## Au5Sn/GaAs(100) interface
r2SCAN results
interfacial energy σ: 0.42 J m⁻²

## Mn3Pd4Pt (Cmmm)
r2SCAN results
density of states at the Fermi level: 0.39 per eV per atom

## Li3Ce3PaS8 (R-3m)
r2SCAN results
nearest-neighbour Pa–S distance: 2.73 Å
nearest-neighbour Li–S distance: 2.80 Å
nearest-neighbour Ce–S distance: 2.84 Å

## Ba3SrBiO6 (R-3), (11-20) surface, ending in Ba2O over O
r2SCAN results
surface energy: 0.7 J m⁻²

## Bi4As2S3 (P-3m1)
HSE06 with spin–orbit coupling results
undoped conductivity σ along lattice vector a divided by scattering time τ at 300 K: 0.62 ×10¹⁸ per Ω m s
undoped conductivity σ along lattice vector a divided by scattering time τ at 600 K: 3.3 ×10¹⁸ per Ω m s
undoped conductivity σ along lattice vector a divided by scattering time τ at 900 K: 6.7 ×10¹⁸ per Ω m s
undoped electrical conductivity over relaxation time along the c axis at 300 K: 0.030 ×10¹⁸ per Ω m s
undoped electrical conductivity over relaxation time along the c axis at 600 K: 0.17 ×10¹⁸ per Ω m s
undoped electrical conductivity over relaxation time along the c axis at 900 K: 0.59 ×10¹⁸ per Ω m s

## single-layer BiOI on a Pt(111) electrode
r2SCAN+rVV10 results
unrelaxed work of adhesion: 0.623 J m⁻²
interlayer distance: 2.76 Å
contact work function: 5.83 eV
shift of the vacuum level caused by the 2D overlayer: -1.17 eV

## Bi3SbW2O12 (Cm)
r2SCAN results
calculated electronic band gap: 2.1 eV

## YFe4Ge2 (P4_2/mnm), (1 0 0) slab, film thickness 7.1 Å
PET-OMat-S (machine-learned potential) results
surface energy: 1.7 J m⁻²